Simulation summary

hybrid DFT (HSE06) gives zinc aluminum manganese sulfide (Zn2Al3MnS8) [R-3m, no. 166] a total spin moment of 4.00 μB per formula unit. r2SCAN+rVV10 gives copper tantalum selenide (CuTa2Se4) [F-43m, no. 216] a total magnetic moment of 0.00 μB per formula unit.